Computed values

compound & space group & functional & remark & result \\
\hline
amorphous Si89Sc11 oxynitride with 22% N & - & HSE06 hybrid DFT & a learned potential made the glass & calculated band gap including tail states 4.574 eV \\
Ge2V2O7 & C2/c & r²SCAN+U & - & bulk modulus B 100 GPa \\